Cu2HgGeTe2SSe [No. 8]; r²SCAN; unit cell volume (Z = 2): 400.4 Å³; volume per atom: 25.03 Å³
KHSe3 [No. 2]; PET-OMat-S (machine-learned potential) (remark: doubtful: it relaxed to a cell whose proportions differ from the given one's by over 8%); unit cell volume (Z = 2): 304.8 Å³
CaScNi2Al4 [No. 38]; r²SCAN; unit-cell volume (Z = 2): 271.0 Å³; volume per atom: 16.94 Å³
LaPdSn [P63/mmc]; PET-MAD-S 1.6 (machine-learned potential) (remark: doubtful: it relaxed to a cell whose proportions differ from the given one's by over 8%); cell volume (Z = 2): 153.5 Å³; volume per atom: 25.58 Å³
CsRb2RhO4 [No. 119]; vdW-DF2; volume of the conventional unit cell: 354.4 Å³; number of formula units Z: 2
C12H28O4P2Se4 [No. 2]; r2SCAN+rVV10; conventional cell volume (Z = 1): 532.0 Å³
Ag2HfSiO5 [No. 33]; r²SCAN; conventional cell volume: 456.8 Å³; number of atoms in the cell: 36
Ta3NbAs4O4 [No. 1]; HSE03; unit cell volume: 186.3 Å³; number of atoms in the cell: 12
NiPdTe [No. 62]; r²SCAN; unit cell volume (Z = 4): 201.2 Å³
Ca2OsH6 [No. 225]; PW91; cell volume V: 379.0 Å³; number of formula units Z: 4
Cd2Ag2AsPO8 [Amm2]; MACE-MPA-0 (machine-learned potential); volume of the unit cell (Z = 2): 382.8 Å³; volume per atom: 13.67 Å³
Sc2HfIr3Ge3 [Amm2]; r²SCAN; volume of the conventional unit cell (18 atoms): 295.0 Å³